Crystal & Symmetry & Functional & r2SCAN work of adhesion to Ag(001) [J m-2] & Interfacial energy with Ag(001) (r2SCAN) [J m-2] & r2SCAN wetting ratio with Ag(001) \\
\hline
scandium dioxide & C2/m & DFT (r2SCAN) & 0.33 & 1.69 & 0.16 \\